sX-LDA run on Li2BeSn (F-43m) finished: unit cell volume (16 atoms) = 228.2 Å³, volume per atom = 14.26 Å³
r²SCAN run on CuTlO2 (#194) finished: unit cell volume = 122.7 Å³, number of atoms in the cell = 8, volume per atom = 15.34 Å³
CHGNet 0.3.0+D3(BJ) (machine-learned potential) run on Ba2HgMoO6 (I4/m) finished: unit cell volume = 307.4 Å³, number of formula units Z = 2
GGA-PBEsol run on Zr2CIn MAX phase (#194) finished: unit cell volume (8 atoms) = 143.3 Å³
SevenNet-l3i5 (machine-learned potential) run on WNbGe4 (#12) finished: unit cell volume (12 atoms) = 190.7 Å³
PET-OMAD-S (machine-learned potential) run on Zn5Pt5Sr2 (#38) finished: unit cell volume (24 atoms) = 428.4 Å³
r²SCAN run on PbCs2Se3 (#64) finished: unit cell volume (Z = 8) = 1832 Å³, volume per atom = 38.17 Å³
vdW-DF-cx run on chalcopyrite cadmium tin diphosphide finished: unit cell volume = 403.8 Å³, number of formula units Z = 4
GGA-PBEsol run on α-elemental boron (#166) finished: unit cell volume (hexagonal axes, 36 atoms) = 256.9 Å³
r²SCAN+D3(BJ) run on rhombohedral yttrium oxide chloride finished: unit cell volume (hexagonal axes, 18 atoms) = 346.2 Å³
r²SCAN+rVV10 run on BiTiNa (#139) finished: unit cell volume (Z = 4) = 304.2 Å³, volume per atom = 25.35 Å³
GGA-PBEsol run on Al3Ga3N4P2 (#8) finished: unit cell volume = 322.9 Å³, number of formula units Z = 2, volume per atom = 13.45 Å³
MS-PBEl run on TaNi (P4/nmm) finished: unit cell volume (4 atoms) = 56.62 Å³, volume per atom = 14.15 Å³
r²SCAN run on rock-salt CsF (Fm-3m) finished: unit cell volume = 217.5 Å³, number of atoms in the cell = 8, volume per atom = 27.19 Å³
r²SCAN run on CaNaSb (#62) finished: unit cell volume (Z = 4) = 349.0 Å³
r²SCAN run on CoIrTi4 (#123) finished: unit cell volume (Z = 1) = 89.14 Å³
PBEsol+D3(BJ) run on GaZn2AuBa (#107) finished: unit cell volume = 207.6 Å³, number of atoms in the cell = 10
HSE run on magnesium germanium diphosphide (MgGeP2) (#115) finished: unit cell volume (4 atoms) = 87.76 Å³
GGA-PBEsol run on B20 manganese silicide (#198) finished: unit cell volume = 89.36 Å³, number of formula units Z = 4
OFR2 run on Al4PdSi (#166) finished: unit cell volume (hexagonal axes) = 312.3 Å³, number of atoms in the cell = 18
GGA-PBE run on CuMg4O5 (#87) finished: unit cell volume (20 atoms) = 192.7 Å³, volume per atom = 9.637 Å³
r²SCAN+rVV10 run on Hf2Sc5CsTe12 (#12) finished: unit cell volume (Z = 2) = 1399 Å³
r²SCAN+rVV10 run on orthorhombic iridium(VI) fluoride finished: unit cell volume = 370.2 Å³, number of formula units Z = 4
SevenNet-l3i5 (machine-learned potential) run on Si5GeN8 (#6) finished: unit cell volume = 153.1 Å³, number of formula units Z = 1
r²SCAN run on alpha-ThSi2-type lanthanum disilicide (#141) finished: unit cell volume = 263.0 Å³, number of atoms in the cell = 12
r²SCAN+D3(BJ) run on NbO2 (R3m) finished: unit cell volume (hexagonal axes) = 110.4 Å³, number of formula units Z = 3, volume per atom = 12.27 Å³
r²SCAN run on Cs4KPu3O12 (Immm) finished: unit cell volume (Z = 2) = 712.4 Å³
HSE run on SnAl2Ru3 (#164) finished: unit cell volume = 84.99 Å³, number of atoms in the cell = 6
r²SCAN run on AlInF6 (#148) finished: unit cell volume (hexagonal axes) = 300.2 Å³, number of formula units Z = 3, volume per atom = 12.51 Å³
GGA-PBEsol run on cubic perovskite caesium lead fluoride finished: unit cell volume (5 atoms) = 111.2 Å³
GGA-PBEsol run on Cs3BrI2 (#123) finished: unit cell volume (6 atoms) = 260.2 Å³
AM05 run on AlPd6Y (#123) finished: unit cell volume (8 atoms) = 123.6 Å³